r2SCAN run on Sc2O2Se (P-3m1) finished: cell volume (5 atoms) = 72.09 Å³
PET-OMATPES (a learned potential that was trained on r²SCAN), at its own relaxed structure and not DFT's run on C15 GdFe2 (Fd-3m) finished: volume of the unit cell = 400.8 Å³, number of atoms in the cell = 24
PET-OMat-S (machine-learned potential) run on W3Nb4 (R-3m) finished: unit cell volume (hexagonal axes) = 374.9 Å³, number of atoms in the cell = 21, volume per atom = 17.85 Å³
LDA run on calcium nitride chloride (R-3m) finished: unit-cell volume (hexagonal axes) = 215.3 Å³, number of formula units Z = 3